{"compound": "L12 Ni3Pd", "space_group": "Pm-3m", "method": "MACE-MPA-0 (machine-learned potential)", "unit cell volume [Å³]": 48.50, "number of formula units Z": 1, "volume per atom [Å³]": 12.13}
{"compound": "cubic Ca2AuSi", "space_group": "Fm-3m", "method": "PET-OMAD-S (machine-learned potential)", "unit cell volume (16 atoms) [Å³]": 358.0}
{"compound": "FePt3", "space_group": "I4/mmm", "method": "DFT-r2SCAN", "unit cell volume (8 atoms) [Å³]": 117.7, "volume per atom [Å³]": 14.71}
{"compound": "rhombohedral Au3InSnBi", "space_group": "R3", "method": "DFT-r2SCAN", "unit cell volume (hexagonal axes) [Å³]": 420.4, "number of formula units Z": 3, "volume per atom [Å³]": 23.35}